MoGeSi [P4/mmm] by PET-OMat-S (machine-learned potential) => C44 146.3 GPa, Poisson's ratio (Voigt–Reuss–Hill average) 0.184, longitudinal wave speed cL in a polycrystal 6.963 km s⁻¹, speed of sound (shear waves, polycrystal) 4.335 km s⁻¹, Debye temperature (elastic) 584.1 K
ordered In₀.₆₂₅Ga₀.₃₇₅Sb [R3m, No. 160] by GGA-PBEsol => C44 20.50 GPa, Poisson's ratio (Voigt–Reuss–Hill average) 0.286, Vickers hardness predicted by an empirical model 3.388 GPa, longitudinal wave speed cL in a polycrystal 3.647 km s⁻¹, speed of sound (shear waves, polycrystal) 1.995 km s⁻¹, Debye temperature (elastic) 207.9 K
Fe₃Co₄Si₂ [P3̄m1, No. 164] by SevenNet-l3i5 (machine-learned potential) => C44 47.23 GPa, Poisson's ratio (Voigt–Reuss–Hill average) 0.385, longitudinal wave speed cL in a polycrystal 5.685 km s⁻¹, speed of sound (shear waves, polycrystal) 2.457 km s⁻¹, Debye temperature (elastic) 372.0 K
Sr₂AsBr [R3̄m, No. 166], on the lattice of Sr2AsCl by SevenNet-l3i5 (machine-learned potential) => C44 21.05 GPa, Poisson's ratio (Voigt–Reuss–Hill average) 0.311, longitudinal wave speed cL in a polycrystal 3.733 km s⁻¹, speed of sound (shear waves, polycrystal) 1.953 km s⁻¹, Debye temperature (elastic) 205.2 K